compound & space group & case & method & result \\
\hline
intermetallic TaVIr₂ & P4/mmm, tetragonal & 1 + 1 superlattice & PBEsol+DMFT & largest local d moment surviving at long times in the paramagnet 0.362 Bohr magnetons; maximum instantaneous local moment of a d shell 1.871 Bohr magnetons; quasiparticle mass renormalisation 1.219 \\
Zn₃Fe₃Ru₂OsTa₃ & Imm2, orthorhombic & - & PBEsol+DMFT & largest local d moment surviving at long times in the paramagnet 0.674 Bohr magnetons; maximum instantaneous local moment of a d shell 1.830 Bohr magnetons; quasiparticle mass renormalisation 1.500 \\
Cs2AgRhF6 & Fm-3m & on the lattice of Cs2KRhF6 & PBEsol+DMFT & largest local d moment surviving at long times in the paramagnet 0.018 Bohr magnetons; maximum instantaneous local moment of a d shell 0.806 Bohr magnetons \\